Calculated properties

Task: estimate the DFT (r2SCAN) result for Y2Cu2In in P4/mbm.
Answer: plasma energy 4.0 eV, root mean square Fermi speed 0.39 ×10⁶ m/s, states of both spins at Fermi level 0.85 per eV per atom, electron phonon coupling lambda 0.55, transport electron phonon coupling 0.60 and phonon energy below which half of the transport coupling lies 12 meV

Task: estimate the r²SCAN+rVV10 with HSE06 band edges result for C on As's site in SrAs in P-62m (site 2e at 0 0 0.3, in the growth that favours it most).
Answer: formation energy with Fermi level in mid gap 3.61 eV